Calculations on Be2PtNb2 (P4/mbm) with DFT (r2SCAN) yield an energy above hull (E_hull) of 0.0 meV/atom, a cohesion energy of 5.76 eV/atom, a N(EF) of 0.44 per eV per atom, a γ_bare of 5.20 mJ/(mol K²), a theoretical density of 9.92 g/cm^3 and a ΔHf (incl. SOC) of -0.538 eV/atom.

With DFT (r2SCAN), we obtain for TlLa2Ge2 (P4/mbm) an energy above hull (E_hull) of 0.0 meV/atom, a cohesion energy of 4.36 eV/atom, a N(EF) of 0.41 per eV per atom, a γ_bare of 4.90 mJ/(mol K²), a theoretical density of 7.67 g/cm^3 and a ΔHf (incl. SOC) of -0.829 eV/atom.

With DFT (r2SCAN), we obtain for Ag2Ca5 (C2/c) an energy above hull (E_hull) of 2 meV/atom, a cohesion energy of 2.51 eV/atom, a N(EF) of 0.82 per eV per atom, a γ_bare of 13.58 mJ/(mol K²) and a theoretical density of 2.96 g/cm^3.

Calculations on Cu7Ag (Cmmm) with DFT (r2SCAN) yield an energy above hull (E_hull) of 60 meV/atom, a cohesion energy of 3.71 eV/atom, a N(EF) of 0.27 per eV per atom, a γ_bare of 5.20 mJ/(mol K²) and a theoretical density of 9.39 g/cm^3.

With PBEsol+DMFT, we obtain for Hf3TiC4 (Pmmm) a Sommerfeld constant of 2.672 mJ/(mol K²).

With PBEsol+DMFT, we obtain for AlTi2C MAX phase a Sommerfeld constant of 3.212 mJ/(mol K²). As measured, it has a Sommerfeld coefficient of 4.6 mJ/(mol K²) (MAX phase, low-temperature heat capacity).

Calculations on Pd15YLa4 (P4/mmm) with DFT (r2SCAN) yield an energy above hull (E_hull) of 0.0 meV/atom, a cohesion energy of 4.90 eV/atom, a N(EF) of 0.24 per eV per atom, a γ_bare of 11.6 mJ/(mol K²) and a theoretical density of 10.19 g/cm^3.

Calculations on IrMoNb14 (P4/mmm) with DFT (r2SCAN) yield an energy above hull (E_hull) of 3 meV/atom, a cohesion energy of 6.57 eV/atom, a N(EF) of 0.95 per eV per atom, a γ_bare of 35.8 mJ/(mol K²), a theoretical density of 9.43 g/cm^3 and a ΔHf (incl. SOC) of -0.143 eV/atom.